Formula; Space group; Case; Functional; C adsorption energy (RPBE) [eV]
rock-salt SrO; Fm-3m; (100) surface; RPBE; 4.82